Nb₅As₄ (space group No. 87) | PBEsol | magnetic moment: 0.00 μB per formula unit
LiFeHfTiO₆ (space group No. 146) | MS2 (remark: another spin order may be lower) | magnetic moment: 5.0 μB/formula unit